[r2SCAN+rVV10] Lu2NiSn6 (Cmmm): unit cell volume (Z = 2) = 416.9 Å³